[r2SCAN+rVV10] amorphous 58ZrO2–37PbO–5BaO (mol%) (remark: a learned potential made the glass): optical relative permittivity ε_opt = 4.57, total static dielectric constant = 22.2
[r2SCAN+rVV10] amorphous Ge22Sb18Se60 (remark: a learned potential made the glass): optical relative permittivity ε_opt = 8.65, total static dielectric constant = 17.0
[r2SCAN+rVV10] amorphous Al0.63Hf0.15Zr0.15Y0.07O0.825N0.55 (remark: a learned potential made the glass): optical relative permittivity ε_opt = 4.33, total static dielectric constant = 15.1
[r2SCAN+rVV10] amorphous 45BaO–55TeO2 (mol%) (remark: a learned potential made the glass): optical relative permittivity ε_opt = 3.54, total static dielectric constant = 16.5
[r2SCAN+rVV10] amorphous 55.8HfO2–16.3Al2O3–27.9SiO2 (mol%) (remark: a learned potential made the glass): optical relative permittivity ε_opt = 3.42, total static dielectric constant = 11.7
[r2SCAN+rVV10] amorphous 47.7La2O3–34.4SiO2–8.6Al2O3–9.4ZrO2 (mol%) (remark: a learned potential made the glass): optical relative permittivity ε_opt = 3.72, total static dielectric constant = 19.3
[r2SCAN+rVV10] amorphous 40.3In2O3–28.8ZnO–27.3MgO–3.6Ga2O3 (mol%) (remark: a learned potential made the glass): optical relative permittivity ε_opt = 4.19, total static dielectric constant = 14.3
[r2SCAN+rVV10] amorphous 66.7Al2O3–25MgO–8.3SiO2 (mol%) (remark: a learned potential made the glass): optical relative permittivity ε_opt = 2.76, total static dielectric constant = 9.07